{"formula": "Zr6NiSn2", "sg": "#189", "xc": "r2SCAN", "Zr 4d projected DOS at the Fermi level (states/eV per Zr atom)": 0.96, "Ni 3d projected DOS at the Fermi level (states/eV per Ni atom)": 0.39, "Sn 5s projected DOS at the Fermi level (states/eV per Sn atom)": 0.010, "Sn 5p projected DOS at the Fermi level (states/eV per Sn atom)": 0.23}